compound & space group & case & method & remark & result \\
\hline
BaGeS2 & P21/c & - & r²SCAN+rVV10 & - & quadrupole coupling size (Ge) 60.0 MHz; highest NQR line (Ge) 9.85 MHz \\
Na2SrMg(PO4)2 & C2/c & - & r2SCAN meta-GGA & - & rms displacement at 298 K (O, a) 0.108 Å; rms displacement at 298 K (O, b) 0.101 Å; rms displacement at 298 K (O, c) 0.097 Å \\
2H-ScCuO2 & P63/mmc & N_O & r²SCAN with HSE06 band edges & further charges may be stable & emission width at 300 K (electron capture at charge 0) 0.45 eV \\
Tl2Na2Se3 & C2/m & - & HSE06 hybrid DFT & - & calculated least direct gap 0.97 eV; calculated band gap with spin-orbit coupling 0.74 eV; calculated least direct gap with spin-orbit coupling 0.95 eV \\
interface between MgPd and Si(111) & - & - & r2SCAN meta-GGA & - & interface energy 0.44 J/m² \\
Al2Ca3Si4 & C2/m & - & r2SCAN meta-GGA & - & formation energy -0.4 eV per atom \\
Ga4Pd3Ni & R3 & - & r2SCAN meta-GGA & - & elastic constant (C11) 233 GPa; elastic constant (C12) 118 GPa; elastic constant (C13) 108 GPa; elastic constant (C33) 229 GPa; elastic constant (C44) 55.8 GPa; elastic constant (C14) 5.4 GPa \\
PuNpO5 & C2/c & - & r²SCAN+U & - & magnetic moment 0.7 μB per atom \\
RhPS & P213 & - & r2SCAN meta-GGA & - & mean Bader basin volume (Rh) 14.6 Å³; mean Bader basin volume (P) 14.2 Å³; mean Bader basin volume (S) 16.6 Å³ \\
ZnHgSe2 & I-42d & - & r²SCAN+rVV10 & - & mean phonon frequency (Hg) 60 cm-1; mean phonon frequency (Zn) 145 cm-1; mean phonon frequency (Se) 155 cm-1 \\
Nb2Se(001) on a Bi12SiO20(110) substrate & - & - & r²SCAN+rVV10 & this method failed a lab check: work of separation & work of separation 0.86 J/m² \\
CaIr2O6 & P-31m & neutral Ca vacancy, Ca-rich & r2SCAN meta-GGA & - & formation energy 8.7 eV \\